Formula & Symmetry & Functional & Result \\
\hline
Sc4GaAlO (scandium gallium aluminum oxide) & Cmcm & DFT-r2SCAN & electrons per atom (filled shells, Sc 3d) 1.7; band centre from the Fermi level (filled shells, Sc 3d) -2.02 eV; electrons per atom (filled shells, Ga 4s) 1.3; band centre from the Fermi level (filled shells, Ga 4s) -6.36 eV; electrons per atom (filled shells, Ga 4p) 2.8; band centre from the Fermi level (filled shells, Ga 4p) -1.70 eV \\
EuOsRhB2 (europium osmium rhodium boride) & F222 & DFT-r2SCAN & electrons per atom (filled shells, Rh 4d) 8.2; band centre from the Fermi level (filled shells, Rh 4d) -2.97 eV; electrons per atom (filled shells, B 2p) 2.3; band centre from the Fermi level (filled shells, B 2p) -3.52 eV \\
LaRuRh2B (lanthanum ruthenium rhodium boride) & P4/mmm & DFT-r2SCAN & electrons per atom (filled shells, Rh 4d) 8.2; band centre from the Fermi level (filled shells, Rh 4d) -2.53 eV; electrons per atom (filled shells, B 2p) 2.4; band centre from the Fermi level (filled shells, B 2p) -4.00 eV \\
intermetallic Ca2AuZn3Al4 & P-4m2 & DFT-r2SCAN & electrons per atom (filled shells, Au 5d) 9.6; band centre from the Fermi level (filled shells, Au 5d) -5.43 eV; electrons per atom (filled shells, Zn 3d) 9.9; band centre from the Fermi level (filled shells, Zn 3d) -7.63 eV; electrons per atom (filled shells, Al 3p) 3.0; band centre from the Fermi level (filled shells, Al 3p) -2.77 eV \\
La2AgAu3Si4 (lanthanum silver gold silicide) & P-4m2 & DFT-r2SCAN & electrons per atom (filled shells, La 5d) 2.3; band centre from the Fermi level (filled shells, La 5d) -2.85 eV; electrons per atom (filled shells, La 4f) 0.2; band centre from the Fermi level (filled shells, La 4f) -1.96 eV; electrons per atom (filled shells, Ag 4d) 9.7; band centre from the Fermi level (filled shells, Ag 4d) -5.46 eV \\
Sc2TaC3 (scandium tantalum carbide) & C2/m & DFT-r2SCAN & electrons per atom (filled shells, Sc 3d) 1.8; electrons per atom (filled shells, Ta 5d) 3.5; electrons per atom (filled shells, C 2p) 3.3; band centre from the Fermi level (filled shells, C 2p) -2.13 eV \\
Zn2MnN3 (zinc manganese nitride) & Cmc2_1 & DFT-r2SCAN & electrons per atom (filled shells, Zn 3d) 9.9; band centre from the valence band top (filled shells, Zn 3d) -6.50 eV; electrons per atom (filled shells, Mn 3d) 5.1; band centre from the valence band top (filled shells, Mn 3d) -4.08 eV; electrons per atom (filled shells, N 2p) 4.5; band centre from the valence band top (filled shells, N 2p) -4.03 eV \\
intermetallic Cu2Sn & P4/nmm & DFT-r2SCAN & electrons per atom (filled shells, Cu 3d) 9.8; band centre from the Fermi level (filled shells, Cu 3d) -3.31 eV; electrons per atom (filled shells, Sn 5s) 1.6; band centre from the Fermi level (filled shells, Sn 5s) -7.29 eV; electrons per atom (filled shells, Sn 5p) 3.0; band centre from the Fermi level (filled shells, Sn 5p) -3.46 eV \\
intermetallic ScMg5Ag4 & P4/mmm & DFT-r2SCAN & electrons per atom (filled shells, Sc 3d) 2.1; band centre from the Fermi level (filled shells, Sc 3d) -0.82 eV; electrons per atom (filled shells, Ag 4d) 9.9; band centre from the Fermi level (filled shells, Ag 4d) -5.36 eV \\
intermetallic TaAl10 & Fd-3m & DFT-r2SCAN & electrons per atom (filled shells, Ta 5d) 4.7; band centre from the Fermi level (filled shells, Ta 5d) -2.74 eV; electrons per atom (filled shells, Al 3p) 2.1; band centre from the Fermi level (filled shells, Al 3p) -4.01 eV \\
CrSiF6 & P-1 & r2SCAN+U & electrons per atom (filled shells, Cr 3d) 4.2; band centre from the valence band top (filled shells, Cr 3d) -1.56 eV; electrons per atom (filled shells, Si 3p) 0.6; band centre from the valence band top (filled shells, Si 3p) -8.75 eV; electrons per atom (filled shells, F 2p) 5.6; band centre from the valence band top (filled shells, F 2p) -6.47 eV \\
K3Sr2AmO6 (potassium strontium americium oxide) & C2/m & DFT-r2SCAN & electrons per atom (filled shells, K 3p) 5.9; band centre from the valence band top (filled shells, K 3p) -13.14 eV; electrons per atom (filled shells, Am 6d) 1.5; band centre from the valence band top (filled shells, Am 6d) -2.73 eV; electrons per atom (filled shells, Am 5f) 5.8; band centre from the valence band top (filled shells, Am 5f) -1.15 eV \\